With optB88-vdW, we obtain for Ruddlesden-Popper SnBa2O4 in #139 a cell volume (14 atoms) of 241.4 Å³.
Calculations on cristobalite-type BAsO4 with DFT (r2SCAN) yield a cell volume of 137.1 Å³, a number of atoms in the cell of 12 and a volume per atom of 11.42 Å³.
With PET-OMat-S (machine-learned potential), we obtain for CoBaSO in #11 a cell volume of 161.8 Å³ and a number of formula units Z of 2.
Calculations on Al3Fe4Mn in #123 with DFT (r2SCAN) (remark: doubtful: it relaxed to a cell whose proportions differ from the given one's by over 8%) yield a cell volume (Z = 1) of 101.3 Å³.